Simulation summary

Compound	Space group	Functional	Result	lab value
BaMo(PO4)2	No. 2	r²SCAN+U and HSE06	ν of the strongest IR band 919 1/cm; integrated intensity of the strongest infrared absorption band 3138 km/mol; total infrared absorption intensity 11909 km/mol; ωLO,max 1181 1/cm	-
zinc gold oxide (ZnAu2O4)	No. 88	r²SCAN	ν of the strongest IR band 613 1/cm; integrated intensity of the strongest infrared absorption band 1011 km/mol; total infrared absorption intensity 2973 km/mol; ωLO,max 671 1/cm	-
AlAsO4 (aluminum arsenate)	No. 82	r²SCAN	ν of the strongest IR band 935 1/cm; integrated intensity of the strongest infrared absorption band 1566 km/mol; total infrared absorption intensity 3595 km/mol; ωLO,max 1036 1/cm	-
marcasite-type ruthenium diarsenide	-	r²SCAN	ν of the strongest IR band 203 1/cm; integrated intensity of the strongest infrared absorption band 751 km/mol; total infrared absorption intensity 1783 km/mol; ωLO,max 311 1/cm	-
BaSr2Si3O9	P-1	r²SCAN	ν of the strongest IR band 974 1/cm; integrated intensity of the strongest infrared absorption band 1066 km/mol; total infrared absorption intensity 9171 km/mol; ωLO,max 1093 1/cm	-
SrVO2(PO4)	No. 14	r²SCAN	ν of the strongest IR band 917 1/cm; integrated intensity of the strongest infrared absorption band 1048 km/mol; total infrared absorption intensity 7488 km/mol; ωLO,max 1168 1/cm	-
Sr2Al6O11	Pnnm	r²SCAN	ν of the strongest IR band 785 1/cm; integrated intensity of the strongest infrared absorption band 808 km/mol; total infrared absorption intensity 12596 km/mol; ωLO,max 965 1/cm	-
barium hafnium ruthenium oxide (Ba4HfRu3O12)	No. 166	r²SCAN and PBEsol+U	ν of the strongest IR band 510 1/cm; integrated intensity of the strongest infrared absorption band 15367 km/mol; total infrared absorption intensity 44981 km/mol	-
magnesium scandium chromium sulfide (Mg2ScCr3S8)	No. 166	r²SCAN and HSE06	ν of the strongest IR band 291 1/cm; integrated intensity of the strongest infrared absorption band 1607 km/mol; total infrared absorption intensity 6005 km/mol; ωLO,max 419 1/cm	-
lanthanum gold oxide (LaAuO)	No. 129	r²SCAN	ν of the strongest IR band 308 1/cm; integrated intensity of the strongest infrared absorption band 1585 km/mol; total infrared absorption intensity 2778 km/mol; ωLO,max 532 1/cm	-
LiBr·H2O	No. 63	r²SCAN	ν of the strongest IR band 3538 1/cm; integrated intensity of the strongest infrared absorption band 967 km/mol; total infrared absorption intensity 3343 km/mol; ωLO,max 3577 1/cm	-
Ba3SiO5	P-43m	r²SCAN	ν of the strongest IR band 858 1/cm; integrated intensity of the strongest infrared absorption band 2851 km/mol; total infrared absorption intensity 6101 km/mol; ωLO,max 914 1/cm	-
ZnMnGa4S8	C2	r²SCAN and HSE06	ν of the strongest IR band 324 1/cm; integrated intensity of the strongest infrared absorption band 1006 km/mol; total infrared absorption intensity 4279 km/mol; ωLO,max 393 1/cm	-
Ni2GaO2(BO3) ludwigite	-	r²SCAN+U and HSE06	ν of the strongest IR band 1235 1/cm; integrated intensity of the strongest infrared absorption band 1332 km/mol; total infrared absorption intensity 6446 km/mol; ωLO,max 1373 1/cm	-
barium manganese bismuth fluoride (BaMnBiF)	No. 129	r²SCAN+rVV10 and PBEsol+U	ν of the strongest IR band 238 1/cm; integrated intensity of the strongest infrared absorption band 421 km/mol; total infrared absorption intensity 988 km/mol; ωLO,max 310 1/cm	-
CdSe	R3m	r²SCAN+rVV10 and r²SCAN	ν of the strongest IR band 169 1/cm; integrated intensity of the strongest infrared absorption band 202 km/mol; total infrared absorption intensity 310 km/mol; ωLO,max 206 1/cm	CdSe (hexagonal, P63mc): zone-centre LO phonon = 218 cm⁻¹ (infrared lattice spectra)
barium strontium fluoride (Ba3SrF8)	No. 139	r²SCAN	ν of the strongest IR band 191 1/cm; integrated intensity of the strongest infrared absorption band 1686 km/mol; total infrared absorption intensity 2605 km/mol; ωLO,max 351 1/cm	-
gamma-BaAlF5	P21	r²SCAN	ν of the strongest IR band 677 1/cm; integrated intensity of the strongest infrared absorption band 247 km/mol; total infrared absorption intensity 2008 km/mol; ωLO,max 743 1/cm	-
chromium tantalum fluoride (CrTa2F12)	No. 2	r²SCAN+U+rVV10 and HSE06	ν of the strongest IR band 570 1/cm; integrated intensity of the strongest infrared absorption band 878 km/mol; total infrared absorption intensity 4251 km/mol; ωLO,max 742 1/cm	-
LiHC2O2	No. 2	r²SCAN	ν of the strongest IR band 1585 1/cm; integrated intensity of the strongest infrared absorption band 848 km/mol; total infrared absorption intensity 2453 km/mol; ωLO,max 3177 1/cm	-